Computed values

Formula  Symmetry  Theory  Result
BaLaBi2Se6  No. 14  r2SCAN+rVV10  Bader partial charge averaged over Ba sites 1.47 e; Bader partial charge averaged over La sites 1.85 e; Bader partial charge averaged over Bi sites 1.11 e; Bader partial charge averaged over Se sites -0.92 e
AgH2F3  No. 15  r2SCAN  Bader partial charge averaged over Ag sites 0.82 e; Bader partial charge averaged over H sites 0.74 e; Bader partial charge averaged over F sites -0.77 e